According to r²SCAN, BaYPt [P4/nmm] has a volume per atom of 31.4 Å^3/atom.
According to r²SCAN, SrLa₃Pd₈ [R3m] has a volume per atom of 20.0 Å^3/atom.